First-principles data

NbSbTiZr [#139]
functional: r2SCAN+D3(BJ)-ATM
volume of the conventional unit cell (Z = 4): 310.8 Å³

HfZr2TiN4 [P-6m2]
functional: vdW-DF3-opt2
volume of the conventional unit cell: 89.97 Å³
number of formula units Z: 1

Cr3CuTa2 [#166]
functional: r²SCAN
volume of the conventional unit cell (hexagonal axes, Z = 3): 242.8 Å³

CsKSnClF3 [P21/m]
functional: r2SCAN+rVV10
volume of the conventional unit cell: 330.4 Å³
number of formula units Z: 2

Br4HgSn2 [#9]
functional: r2SCAN+rVV10
volume of the conventional unit cell (Z = 4): 957.9 Å³
volume per atom: 34.21 Å³

CoNaO6SiV [#5]
functional: r2SCAN+U
volume of the conventional unit cell (40 atoms): 465.6 Å³

Cs4I2O [#139]
functional: MS-PBEl
volume of the conventional unit cell (Z = 2): 729.5 Å³

SnTe2 (tin ditelluride) [#140]
functional: r2SCAN+rVV10
volume of the conventional unit cell (12 atoms): 377.2 Å³

BeHgSe5Zn3 [#1]
functional: r2SCAN+rVV10
volume of the conventional unit cell (10 atoms): 224.6 Å³
volume per atom: 22.46 Å³

Cl2La2O7Ta2 [#12]
functional: r²SCAN
volume of the conventional unit cell: 393.6 Å³
number of atoms in the cell: 26

Al3Nb2Ru [#194]
functional: r²SCAN
volume of the conventional unit cell: 185.4 Å³
number of atoms in the cell: 12

C2InKO6 [#148]
functional: r²SCAN
volume of the conventional unit cell (hexagonal axes): 396.0 Å³
number of atoms in the cell: 30

AlBaCd [#139]
functional: HSE06
volume of the conventional unit cell: 385.2 Å³
number of formula units Z: 4

monoclinic GaInO3 [#12]
functional: PBE
volume of the conventional unit cell (20 atoms): 257.5 Å³

beta-GaS [P63/mmc]
functional: r2SCAN+rVV10
volume of the conventional unit cell: 172.7 Å³
number of atoms in the cell: 8

Sc2ZrSe4 [Cmmm]
functional: PET-OMat-S (machine-learned potential)
volume of the conventional unit cell (14 atoms): 318.4 Å³